DFT results

At the DFT-r2SCAN level, TaNb2C3 (space group C2/m) shows an energy above hull (E_hull) of 13 meV/atom, an E_coh of 7.94 eV/atom, a density of states at the Fermi energy of 0.31 per eV per atom, a bare Sommerfeld coefficient of 4.44 mJ/(mol K²), a density ρ of 9.95 g cm⁻³ and a formation energy with SOC of -0.655 eV/atom.
At the DFT-r2SCAN level, YCuZn₆ (space group R3̄m) shows an energy above hull (E_hull) of 115 meV/atom, an E_coh of 2.31 eV/atom, a density of states at the Fermi energy of 0.29 per eV per atom, a bare Sommerfeld coefficient of 5.52 mJ/(mol K²) and a density ρ of 7.07 g cm⁻³.
According to r2SCAN+rVV10, amorphous Al60Zr26Mg14 oxide (remark: a learned potential made the glass) has a vibrational entropy at 300 K of 1.82 k_B per atom and a zero-point energy (ZPE) of 82.4 meV/atom.
According to r2SCAN+rVV10, Tl₂UTe₃ (space group C2/m) has an energy above hull (E_hull) of 0.0 meV/atom, an E_coh of 3.74 eV/atom, a density of states at the Fermi energy of 0.17 per eV per atom, a bare Sommerfeld coefficient of 2.40 mJ/(mol K²), a density ρ of 8.00 g cm⁻³ and a formation energy with SOC of -0.669 eV/atom.
At the r2SCAN+rVV10 level, a-Te₀.₆₅As₀.₃₅ (remark: a learned potential made the glass) shows a vibrational entropy at 300 K of 5.76 k_B per atom and a zero-point energy (ZPE) of 19.8 meV/atom.
According to DFT-r2SCAN, YCoSn (space group Pnma) has an energy above hull (E_hull) of 66 meV/atom, an E_coh of 4.54 eV/atom, a density of states at the Fermi energy of 0.53 per eV per atom, a bare Sommerfeld coefficient of 3.75 mJ/(mol K²), a density ρ of 7.00 g cm⁻³ and a formation energy with SOC of -0.504 eV/atom.
At the DFT-r2SCAN level, Rh3GaAl2 (space group P4/mmm) shows an energy above hull (E_hull) of 0.0 meV/atom, an E_coh of 5.41 eV/atom, a density of states at the Fermi energy of 0.24 per eV per atom, a bare Sommerfeld coefficient of 3.42 mJ/(mol K²) and a density ρ of 9.00 g cm⁻³.
According to DFT-r2SCAN, La₂Rh₆GeB (space group Pmmn) has an energy above hull (E_hull) of 82 meV/atom, an E_coh of 5.73 eV/atom, a density of states at the Fermi energy of 0.54 per eV per atom, a bare Sommerfeld coefficient of 12.7 mJ/(mol K²) and a density ρ of 9.46 g cm⁻³.
According to DFT-r2SCAN, Sc₃Ni₄B₄C₃ (space group I4/mmm) has an energy above hull (E_hull) of 0.0 meV/atom, an E_coh of 6.19 eV/atom, a density of states at the Fermi energy of 0.20 per eV per atom, a bare Sommerfeld coefficient of 6.7 mJ/(mol K²) and a density ρ of 5.15 g cm⁻³.
At the DFT-r2SCAN level, Sc₃SiSe (space group P2₁/m) shows an energy above hull (E_hull) of 102 meV/atom, an E_coh of 4.92 eV/atom, a density of states at the Fermi energy of 0.81 per eV per atom, a bare Sommerfeld coefficient of 9.50 mJ/(mol K²) and a density ρ of 3.66 g cm⁻³.
According to PBEsol+DMFT, TiNb₂Mn₃ (space group P4/mmm) (uniaxial strain ∥ [001]: +2.4%) has a linear specific heat coefficient γ of 19.968 mJ/(mol K²).
According to PBEsol+DMFT, TaCo3B2 (space group P6/mmm) has a linear specific heat coefficient γ of 8.220 mJ/(mol K²).
At the PBEsol+DMFT level, Fe₂B (space group I4/mcm) shows a linear specific heat coefficient γ of 35.43 mJ/(mol K²). Experimentally, Fe2B (I4/mcm) has a Sommerfeld coefficient of 10.641 mJ/(mol K²).
At the DFT-r2SCAN level, AgZn₁₁Ga₁₇ (space group Cm) shows an energy above hull (E_hull) of 104 meV/atom, an E_coh of 2.22 eV/atom, a density of states at the Fermi energy of 0.30 per eV per atom, a bare Sommerfeld coefficient of 20.6 mJ/(mol K²) and a density ρ of 6.87 g cm⁻³.
At the DFT-r2SCAN level, BaMnPdAs₂ (space group I4̄m2) shows an energy above hull (E_hull) of 48 meV/atom, an E_coh of 3.90 eV/atom, a density of states at the Fermi energy of 0.45 per eV per atom, a bare Sommerfeld coefficient of 5.35 mJ/(mol K²) and a density ρ of 6.59 g cm⁻³.
At the DFT-r2SCAN level, solid Pd₃Sn shows a volume change on formation from the elements of -11.43 %, a formation enthalpy ΔHf of -208.92 kJ/mol, an energy above the convex hull of competing phases of -41.52 kJ/mol, a modulus of elasticity of 161.300 GPa, an incompressibility of 166.7 GPa and a modulus of rigidity (G) of 60.2 GPa.